DFT results

When triclinic Y2NbS5 in P-1 is calculated with r²SCAN+rVV10, the cell volume is 1684 Å³ and the number of atoms in the cell is 80.
We ran GGA-PBE on MnVSb2 in P-3m1 and found that its volume of the conventional unit cell is 80.82 Å³ and its number of formula units Z is 1.
When monoclinic NaMoF4 in P2/c is calculated with GGA-PBE, the unit cell volume (Z = 2) is 160.6 Å³.
When rhombohedral BeZn3S2Se2 in R3m is calculated with GGA-PBEsol, the conventional cell volume (hexagonal axes, 24 atoms) is 465.5 Å³.
When trigonal CoPdNi4 in P3m1 is calculated with PET-OMat-S (machine-learned potential), the unit cell volume (6 atoms) is 70.07 Å³.
When triclinic Ba2Se3 in P-1 is calculated with HSE, the unit cell volume is 170.6 Å³ and the number of formula units Z is 1.
When tetragonal Hf2RhCu3 in P4mm is calculated with PET-MAD-S 1.6 (machine-learned potential), the unit-cell volume (6 atoms) is 91.08 Å³.
We ran GGA-PBEsol on hexagonal CaLiP in P63/mmc and found that its cell volume V is 112.3 Å³ and its number of atoms in the cell is 6.